CoSi₃Th [#107] was studied in r²SCAN, where its unit cell volume equals 163.2 Å³ and its number of formula units Z equals 2. Sr2ZnPBi [P21/m] was studied in PBEsol, where its unit cell volume equals 299.4 Å³ and its number of formula units Z equals 2. Within r²SCAN, Be4MoO3N2 [P3m1] is found to have a conventional cell volume (10 atoms) of 77.10 Å³. TiRhAl4 [Cmmm] was studied in MS1, where its unit cell volume (12 atoms) equals 221.2 Å³. KCuH2 [R-3m] was studied in r²SCAN, where its unit-cell volume (hexagonal axes) equals 244.2 Å³ and its number of formula units Z equals 3. Na2LiCoH6 [P-3m1] was studied in MACE-MPA-0 (machine-learned potential), where its conventional cell volume (Z = 1) equals 105.4 Å³. Within PBEsol, CoPt₅Zn₄ [#123] is found to have a unit cell volume of 137.9 Å³, a number of atoms in the cell of 10 and a volume per atom of 13.79 Å³. InKTe₂ [#140] was studied in PBE+D3(BJ), where its cell volume equals 535.7 Å³, its number of formula units Z equals 4 and its volume per atom equals 33.48 Å³. Li₄SSe [#141] was studied in r²SCAN, where its conventional cell volume (24 atoms) equals 397.9 Å³ and its volume per atom equals 16.58 Å³. FeGaMnMo [#216] was studied in MACE-MPA-0 (machine-learned potential), where its unit cell volume equals 209.1 Å³, its number of formula units Z equals 4 and its volume per atom equals 13.07 Å³. Within BLYP, CCaN₂ [#166] is found to have a unit cell volume (hexagonal axes) of 182.8 Å³, a number of atoms in the cell of 12 and a volume per atom of 15.23 Å³. Within GFN1-xTB (tight binding), GeSi [#194] is found to have a cell volume V (4 atoms) of 74.51 Å³ and a volume per atom of 18.63 Å³. Within r²SCAN, L12 NbZn₃ [#221] is found to have a unit-cell volume of 59.36 Å³ and a number of atoms in the cell of 4. Within SevenNet-0 (machine-learned potential), YOBr [P4/nmm] (remark: doubtful: it relaxed to a cell whose proportions differ from the given one's by over 8%) is found to have a cell volume of 139.8 Å³ and a number of formula units Z of 2. BrC₂N₂Rb [#12] was studied in PBEsol, where its unit cell volume (12 atoms) equals 342.3 Å³. Within PBEsol, FeIr₄Ru [#47] is found to have a cell volume (6 atoms) of 80.71 Å³ and a volume per atom of 13.45 Å³.